Simulation summary

## GeHfO3 [P21/m]
PBEsol results
softest optical mode frequency at q = 0 (negative if unstable): 72.83 cm-1
mean high-frequency relative permittivity: 5.373
mean linear expansion coefficient α at 300 K: 9.927 ppm/K
heat-capacity-weighted average of the mode Grüneisen parameters at 300 K: 1.144
Cp (300 K): 100.05 J/(mol K)
third-law entropy at 298.15 K: 108.50 J/(mol K)

## α-CdSO4, at 4 GPa
PET-OMAD-S (machine-learned potential) results
softest optical mode frequency at q = 0 (negative if unstable): 60.48 cm-1
mean linear expansion coefficient α at 300 K: 6.971 ppm/K
heat-capacity-weighted average of the mode Grüneisen parameters at 300 K: 0.766
Cp (300 K): 101.52 J/(mol K)
third-law entropy at 298.15 K: 123.30 J/(mol K)
expt.: CdSO4 (orthorhombic, Pmn21) at ambient pressure: heat capacity = 99.6 J/(mol K), standard entropy = 123 J/(mol K) (298 K)